Computed values

At the r²SCAN+rVV10 level, Ca<sub>2</sub>CuZn<sub>2</sub>Sb<sub>3</sub> in No. 194 shows an interband absorption edge of 1.44 eV, an opaque-surface solar absorptance α<sub>sol</sub> of 57 %, a visible light transmittance of a 10 nm film of 19 %, a spectral width of the indefinite-permittivity range of 0.00 eV and a mean imaginary part of the interband dielectric function from 800 to 2500 nm of 0.44.